Simulation summary

Calculations on HfTi5 [P-62m] with r2SCAN meta-GGA yield a mean Bader charge (Hf) of -0.91 e.
With r2SCAN meta-GGA, we obtain for orthorhombic La3Si5 [Cmcm, no. 63] a mean Bader charge (La) of 1.35 e and a mean Bader charge (Si) of -0.81 e.
Calculations on monoclinic Sr3InO [C2/m, no. 12] with r²SCAN+rVV10 yield a mean Bader charge (Sr) of 1.20 e, a mean Bader charge (In) of -2.03 e and a mean Bader charge (O) of -1.57 e.
With r2SCAN meta-GGA, we obtain for orthorhombic BaIn4Ga [Cmcm, no. 63] a mean Bader charge (Ba) of 1.18 e, a mean Bader charge (In) of -0.19 e and a mean Bader charge (Ga) of -0.43 e.
Calculations on tetragonal LaHfIr2Al [I-4m2, no. 119] with r2SCAN meta-GGA yield a mean Bader charge (La) of 1.57 e, a mean Bader charge (Hf) of 1.55 e, a mean Bader charge (Ir) of -2.43 e and a mean Bader charge (Al) of 1.73 e.
Calculations on tetragonal CoPdP [P4/nmm, no. 129] with r2SCAN meta-GGA yield a mean Bader charge (Co) of 0.17 e, a mean Bader charge (Pd) of 0.06 e and a mean Bader charge (P) of -0.22 e.
Calculations on HfSe [P-6m2] with r2SCAN meta-GGA yield a mean Bader charge (Hf) of 1.35 e and a mean Bader charge (Se) of -1.35 e.
Calculations on Ag6PtCl12 [R-3] with r²SCAN+rVV10 yield a mean Bader charge (Ag) of 0.72 e, a mean Bader charge (Pt) of 1.06 e and a mean Bader charge (Cl) of -0.45 e.
Calculations on orthorhombic Co4Ir5 [Immm, no. 71] with r2SCAN meta-GGA yield a mean Bader charge (Co) of 0.40 e and a mean Bader charge (Ir) of -0.32 e.
With r2SCAN meta-GGA, we obtain for rhombohedral Rb2AmTe3O12 [R-3m, no. 166] a mean Bader charge (Rb) of 0.92 e, a mean Bader charge (Am) of 2.45 e, a mean Bader charge (Te) of 3.49 e and a mean Bader charge (O) of -1.23 e.
With r2SCAN meta-GGA, we obtain for cubic Ni3Cu [Pm-3m, no. 221] a mean Bader charge (Ni) of -0.02 e and a mean Bader charge (Cu) of 0.05 e.
With r2SCAN meta-GGA, we obtain for CsTlPbF4 [I4mm] a mean Bader charge (Cs) of 0.91 e, a mean Bader charge (Tl) of 0.85 e, a mean Bader charge (Pb) of 1.56 e and a mean Bader charge (F) of -0.83 e.
With r²SCAN+U, we obtain for Y2NiB4O10 [P21/c] a mean Bader charge (Y) of 2.29 e, a mean Bader charge (Ni) of 1.31 e, a mean Bader charge (B) of 2.43 e and a mean Bader charge (O) of -1.56 e.
Calculations on rhombohedral Tl2CdGeBr6 [R3, no. 146] with r²SCAN+rVV10 yield a mean Bader charge (Tl) of 0.73 e, a mean Bader charge (Cd) of 1.08 e, a mean Bader charge (Ge) of 1.04 e and a mean Bader charge (Br) of -0.60 e.
Calculations on KCaHgCl5 [C2/c] with r²SCAN+rVV10 yield a mean Bader charge (K) of 0.88 e, a mean Bader charge (Ca) of 1.60 e, a mean Bader charge (Hg) of 0.90 e and a mean Bader charge (Cl) of -0.68 e.
Calculations on monoclinic Sr2PtZn2 [C2/m, no. 12] with r2SCAN meta-GGA yield a mean Bader charge (Sr) of 1.30 e, a mean Bader charge (Pt) of -1.62 e and a mean Bader charge (Zn) of -0.49 e.
With r2SCAN meta-GGA, we obtain for monoclinic Sr2Pd2Si [C2/c, no. 15] a mean Bader charge (Sr) of 1.32 e, a mean Bader charge (Pd) of -1.14 e and a mean Bader charge (Si) of -0.36 e.
With r2SCAN meta-GGA, we obtain for orthorhombic FeRu3 [Pmm2, no. 25] a mean Bader charge (Fe) of 0.45 e and a mean Bader charge (Ru) of -0.15 e.
Calculations on orthorhombic Ca3Cd2Tl [Cmmm, no. 65] with r2SCAN meta-GGA yield a mean Bader charge (Ca) of 1.32 e, a mean Bader charge (Cd) of -1.24 e and a mean Bader charge (Tl) of -1.48 e.
Calculations on monoclinic Sc6InAs2Se3 [C2/m, no. 12] with r2SCAN meta-GGA yield a mean Bader charge (Sc) of 1.60 e, a mean Bader charge (In) of -1.58 e, a mean Bader charge (As) of -1.82 e and a mean Bader charge (Se) of -1.47 e.
With r2SCAN meta-GGA, we obtain for Rb4ZrO4 [P-1] a mean Bader charge (Rb) of 0.82 e, a mean Bader charge (Zr) of 2.39 e and a mean Bader charge (O) of -1.42 e.
Calculations on monoclinic Ag5MnTe6 [C2/m, no. 12] with r²SCAN+rVV10 yield a mean Bader charge (Ag) of 0.20 e, a mean Bader charge (Mn) of 0.92 e and a mean Bader charge (Te) of -0.32 e.
Calculations on Y4GeTe3 [Cmmm] with r²SCAN+rVV10 yield a mean Bader charge (Y) of 1.69 e, a mean Bader charge (Ge) of -2.23 e and a mean Bader charge (Te) of -1.50 e.
With r²SCAN+rVV10, we obtain for vacancy-ordered double perovskite Rb2PdBr6 a mean Bader charge (Rb) of 0.86 e, a mean Bader charge (Pd) of 0.71 e and a mean Bader charge (Br) of -0.41 e.
Calculations on orthorhombic Ce2InS5 [Pbam, no. 55] with r2SCAN meta-GGA yield a mean Bader charge (Ce) of 1.95 e, a mean Bader charge (In) of 1.45 e and a mean Bader charge (S) of -1.07 e.
Calculations on cubic FeIr3 [Pm-3m, no. 221] with r2SCAN meta-GGA yield a mean Bader charge (Fe) of 0.91 e and a mean Bader charge (Ir) of -0.30 e.
With r²SCAN+rVV10, we obtain for orthorhombic Fr2Cu2HfSe4 [C222, no. 21] a mean Bader charge (Fr) of 0.79 e, a mean Bader charge (Cu) of 0.32 e, a mean Bader charge (Hf) of 1.87 e and a mean Bader charge (Se) of -1.02 e.
Calculations on monoclinic K4(Se2)(SeH)2 [C2/m, no. 12] with r²SCAN+rVV10 yield a mean Bader charge (K) of 0.81 e, a mean Bader charge (H) of -0.13 e and a mean Bader charge (Se) of -0.74 e.
With r2SCAN meta-GGA, we obtain for orthorhombic NdMnB4 [Pbam, no. 55] a mean Bader charge (Nd) of 1.60 e, a mean Bader charge (Mn) of 0.74 e and a mean Bader charge (B) of -0.58 e.
With r2SCAN meta-GGA, we obtain for cubic WCr4Pt [F-43m, no. 216] a mean Bader charge (W) of 0.16 e, a mean Bader charge (Cr) of 0.28 e and a mean Bader charge (Pt) of -1.28 e.
With r2SCAN meta-GGA, we obtain for orthorhombic Sc4C2Se [Cmcm, no. 63] a mean Bader charge (Sc) of 1.57 e, a mean Bader charge (C) of -2.29 e and a mean Bader charge (Se) of -1.56 e.
Calculations on monoclinic RbLaPtO3 [C2/m, no. 12] with r2SCAN meta-GGA yield a mean Bader charge (Rb) of 0.82 e, a mean Bader charge (La) of 2.10 e, a mean Bader charge (Pt) of 0.73 e and a mean Bader charge (O) of -1.22 e.